When intermetallic ZrZn2 (space group No. 194) is calculated with r2SCAN+SOC, the unit cell volume is 100.9 Å³ and the number of formula units Z is 2.